Simulation summary

(1-11) K14(Se3)(PO4)4 surface [No. 1] by r2SCAN -> surface energy γ 0.3 J m⁻²
BiFeO(AsO4) [P-1] by r²SCAN+U -> average Bader charge of Bi 1.97 e, average Bader charge of Fe 1.52 e, average Bader charge of As 2.81 e, average Bader charge of O -1.26 e
α-YSF [P4/nmm], S vacancy by r²SCAN with HSE06 band edges (remark: further charges may be stable) -> spectral width of the emission at T = 300 K (h⁺ capture, initial q = +1) 0.52 eV
YIr6B5 [No. 12] by r2SCAN -> heat of formation -0.5 eV per atom
hexagonal Mn3Ge by PBEsol+DMFT -> largest long-lived d-shell local moment in the paramagnetic state 3.088 μB, max. d-shell μ_inst 3.371 μB
indium monoselenide [No. 186] by optB86b-vdW -> theoretical band gap Eg 0.3 eV [experiment: InSe (γ, R3m): band gap 1.25 eV (single crystal, 298 K, PL peak energy, exfoliated multilayer flake about 20 nm thick, photoluminescence)]
SrMgHgF6 [P-31c] by r2SCAN -> ab-plane hole mass 17 mₑ, c-axis hole effective mass 28 mₑ
Nb2Se3 on GaN(0001) by r²SCAN with HSE06 band edges (remark: this method failed its lab check) -> n-type Schottky barrier height -0.05 eV, p-type Schottky barrier height 3.20 eV
Pd substituting for Ni at the NiSi(001)/Si(001) interface, 1.12×10¹⁴ cm⁻² by r2SCAN (remark: an idealized interface; this method failed its lab check) -> barrier height for electrons (ΦB,n) 0.66 eV, Schottky barrier height to p-type material, φBp 0.12 eV
Sr3Se2Te [No. 164], in the Ba3Se2Te lattice by DD-RSH-CAM -> theoretical band gap Eg 3.2 eV
Rb2KYbF6 [No. 14] by r2SCAN -> average volume of rubidium atoms by Bader partitioning 27.0 Å³, average volume of potassium atoms by Bader partitioning 19.1 Å³, average volume of ytterbium atoms by Bader partitioning 12.1 Å³, average volume of fluorine atoms by Bader partitioning 18.1 Å³
TaV8Mo [No. 12] by MACE-MPA-0 (machine-learned potential) -> heat of formation 0.0 eV per atom